DFT results

monoclinic IrNi6Co2 in C2/m was studied in r2SCAN, where its bulk modulus B equals 228 GPa.
Within LDA, the monoclinic HgAg2GeS3Se (010) surface in Cm (15.9 Å thick) is found to have a surface ionisation energy of 6.15 eV.
non-crystalline silicon aluminum barium oxynitride (Al/(Si+Al+Ba) = 0.23, Ba/(Si+Al+Ba) = 0.12, N/(N+O) = 0.19) was studied in r²SCAN+rVV10 (remark: a learned potential made the glass), where its mass density equals 3.09 g cm⁻³.
Within r²SCAN with HSE06 band edges, the O vacancy in hexagonal silver cobaltite in P63/mmc (4e position (0, 0, 0.09), grown under conditions most conducive to this defect) (remark: further charges may be stable) is found to have a formation energy E_f of the defect with charge 0 for a Fermi level at the top of the valence band of 2.38 eV.
Within r²SCAN+rVV10, orthorhombic Au2Cs5HCl in Cmcm is found to have an Au 5d partial density of states at the Fermi level per eV per Au atom of 0.006, a H 1s partial density of states at the Fermi level per eV per H atom of 0.051 and a Cl 3p partial density of states at the Fermi level per eV per Cl atom of 0.028.
Within r2SCAN, the hexagonal Ga3PtSr2 (10-10) surface in P-6m2 (terminated by 2 Ga, with PtGa beneath) is found to have a work function of 4.04 eV.
tetragonal Al8Fe4Gd in I4/mmm was studied in r2SCAN, where its logarithmic derivative of the magnetic moment with respect to volume equals 0.84 and its bulk modulus (K) equals 117 GPa.
Within r²SCAN+rVV10, Cs2LiSnBr5 in Cmc21 is found to have a V_zz(Li) of 0.108 ×10²¹ V/m², an electric field gradient asymmetry η at the lithium nucleus of 0.33, a size of the Li NMR quadrupolar coupling C_Q of 0.104 MHz, a highest pure quadrupole resonance frequency of lithium of 0.053 MHz, a V_zz(Sn) of -6.95 ×10²¹ V/m² and an electric field gradient asymmetry η at the tin nucleus of 0.43.
Experimentally, UO2(OH)2 (Pbca) has a density of 5.73 g/cm³ (β). Within r²SCAN+rVV10, UO2(OH)2 in Pbca is found to have a ρ of 5.91 g cm⁻³, a signed distance to the hull of all other phases (positive above) of 13 meV/atom and a cohesive energy of the solid of 5.46 eV atom⁻¹.
monoclinic AuCs8Cl3 in C2/m was studied in r²SCAN+rVV10, where its cohesive energy of the solid equals 2.33 eV atom⁻¹, its ρ equals 3.00 g cm⁻³ and its formation energy E_f calculated with spin–orbit coupling (SOC) equals -1.157 eV atom⁻¹.
Within r2SCAN, the tetragonal Rh4FeMn2Sb (113) surface in P4/mmm is found to have a surface formation energy of 1.84 J/m².
Within r2SCAN, ScIr4Al3 in P4/mmm is found to have an average Bader charge of Sc of 1.60 e, an average Bader charge of Ir of -2.06 e and an average Bader charge of Al of 2.21 e.
KHg2PdBr8 in P-1 was studied in r²SCAN+rVV10 shifted to the HSE06 gap, where its static refractive index n(0) equals 2.39, its electronic dielectric constant equals 5.71, its real part of the complex refractive index at 589 nm equals 2.75, its Δn (long-wavelength limit) equals 0.110, its birefringence at a wavelength of 589 nm equals 0.604 and its photon energy hν at the 1 per micron onset of direct absorption equals 1.59 eV.
Within r²SCAN+SOC, orthorhombic Zn2Pt2Mn in Cmmm is found to have a magnetic anisotropy energy density of 0.99 MJ/m³ and a magnetic anisotropy energy (MAE) of 0.44 meV per magnetic atom.
Within r²SCAN+U+rVV10, rhombohedral VCd3Cl8 in R-3m is found to have a conduction-band density-of-states effective mass of 0.41 mₑ, a conduction band effective density of states N_c at 300 K of 6.7e+18 cm^-3, an energy separation to the next conduction band of the same spin of 0.60 eV, a hole effective mass of 20 mₑ, a density-of-states mass m_d* for holes of 10 mₑ and an effective DOS N_v (T = 300 K) of 8e+20 cm^-3.
Within r2SCAN, hexagonal GaAl3BaO7 in P63 is found to have a formation energy per atom of -3.06 eV atom⁻¹.
rhombohedral Au2SbAs in R-3m was studied in r2SCAN, where its theoretical band gap with SOC equals 0.00 eV.
tetragonal IrNi2Nb2 in P4/mbm was studied in r2SCAN, where its CIE L* equals 79, its CIELAB red-green coordinate a* equals 1, its b* equals -3 and its chroma in the CIE L*a*b* colour space equals 3.
triclinic Np2AuI8 in P-1 was studied in r²SCAN+rVV10, where its magnitude of m_s(Np) with SOC equals 3.34 μB and its net μ_spin (SOC) equals 6.78 μB per formula unit.
When InSe (γ) is measured, the band gap is 1.25 eV (direct, bulk). InSe in I4/m was studied in DD-r²SCANH with spin-orbit coupling, where its theoretical band gap equals 2.31 eV.
Within r²SCAN+rVV10, monoclinic P2Se in Pm is found to have a first-neighbor distance r(P–P) of 2.22 Å and a minimum P–Se interatomic distance of 2.30 Å.
monoclinic Bi2Sn2Au3 in C2/m was studied in r²SCAN+rVV10, where its interband contribution to ε_2 at 0.5 eV equals 99, its interband contribution to ε_2 at 0.75 eV equals 91, its interband contribution to ε_2 at 1 eV equals 64, its interband contribution to ε_2 at 1.25 eV equals 46, its interband contribution to ε_2 at 1.5 eV equals 35 and its interband contribution to ε_2 at 2 eV equals 25.
Within r²SCAN+SOC, Co2CrGe in Fm-3m is found to have an orbital magnetic moment of cobalt with spins along the a axis of 0.019 μB and an orbital magnetic moment of chromium with spins along the a axis of -0.011 μB.
non-crystalline Hf0.55Si0.34Al0.11O1.945 was studied in r²SCAN+rVV10 (remark: a learned potential made the glass; this method failed its lab check; its conductivities tend to be low), where its thermal conductivity at 600 K from Allen-Feldman theory equals 0.785 W/m·K.